formula	space group	functional	unit cell volume (hexagonal axes) [Å³]	number of atoms in the cell
Cr2CCl2	R-3m	r2SCAN+rVV10	220.3	15